Simulation summary

compound  space group  system  functional  remark  result
KTl₃U₂Te₆  No. 12  -  DFT-HSE06  -  theoretical direct band gap 1.16 eV
ScNbNi2Ge2  R3m  (0001) surface, no spin  DFT-r2SCAN  may be polar  surface energy per unit area 1.8 J m⁻²
Fe₅Co₂  No. 166  -  DFT-r2SCAN  -  modulus of rigidity (G) 109 GPa; modulus of elasticity 276 GPa; Poisson ratio 0.27; calculated density 8.19 g/cm3; K 196 GPa; universal anisotropy index A^U 0.48
Ni₄AuAl₃  No. 123  -  DFT-PBEsol  -  electrical resistivity at 300 K 8 uOhm cm
HfO₂  No. 29  complex of a fluorine substitutional on oxygen and a lanthanum substitutional on hafnium  DFT-HSE06  the host may rearrange around F_O–La_Hf(+2)  trap level Et − Ev (+2/+1) 0.46 eV; trap depth Ec − Et (+2/+1) 5.63 eV
Na3Pm2BiTe6  C2/m  -  r2SCAN+rVV10  -  electron effective mass for density of states calculations 1.4 mₑ; Nc at room temperature 4.2e+19 cm^-3; energy of the next conduction band above the lowest one 0.12 eV; effective hole mass 1.2 mₑ; m*_DOS,h 2.7 mₑ; effective density of states in the valence band at room temperature 1.1e+20 cm^-3
GdAcO₃  No. 62  -  DFT-r2SCAN  -  electron effective mass for density of states calculations 0.37 mₑ; Nc at room temperature 5.7e+18 cm^-3; separation between the lowest conduction band and the next one of the same spin 0.35 eV; effective hole mass 4.4 mₑ; m*_DOS,h 11 mₑ; effective density of states in the valence band at room temperature 9.4e+20 cm^-3
CsSBr₂  No. 5  -  r2SCAN+rVV10  -  shortest S–S distance 1.94 Å; dNN(S–Br) 2.31 Å; shortest Br–Br distance 3.18 Å; dNN(Cs–Br) 3.54 Å
La₂PtAuZn₄  No. 38  -  DFT-r2SCAN  -  DOS within ~0.2 eV of EF 0.522 states/eV per atom
La₂HfO₅  No. 15  -  r2SCAN shifted to the HSE06 gap  -  direct absorption edge (α = 1 μm⁻¹) 5.27 eV; theoretical absorption edge offset above Eg 0.42 eV; direct absorption edge (α = 10 μm⁻¹) 5.92 eV; direct absorption coefficient at 589 nm 0.00 per μm; theoretical maximum power conversion efficiency of a 0.5 μm thick solar cell from direct absorption 0.0 %
BaGeTeO₆  No. 149  nitrogen substitutional on oxygen  DFT-HSE06  -  trap level Et − Ev (+1/0) 1.36 eV; trap depth Ec − Et (+1/0) 3.66 eV; trap level Et − Ev (0/-1) 2.95 eV; trap depth Ec − Et (0/-1) 2.08 eV
Na3Nb12O31  Pm  -  DFT-r2SCAN  -  calculated density 4.71 g/cm3; formation energy ΔEcp relative to the most competing phases 66 meV per atom; cohesive energy of the solid 6.45 eV/atom
orthorhombic Y2TiO5  Pnma  interstitial O, in the growth that favours it most  r2SCAN with HSE06 band edges  further charges may be stable  midgap formation energy 1.34 eV
Hf₂ZrNiPd₃As₄  No. 6  holes  HSE06+SOC  -  max. power factor/τ (T = 300 K) 3.9 ×10¹⁰ W/(m K² s); max. power factor/τ (T = 600 K) 6.1 ×10¹⁰ W/(m K² s); max. power factor/τ (T = 900 K) 5.9 ×10¹⁰ W/(m K² s)
RhP  No. 62  -  DFT-r2SCAN  -  dNN(Rh–P) 2.32 Å
GeSi3  P-4m2  Si vacancy, site 1c at 0.5 0.5 0.5  r2SCAN with HSE06 band edges  further charges may be stable  trap level Et − Ev (0/-1) 0.45 eV; trap depth Ec − Et (0/-1) 0.48 eV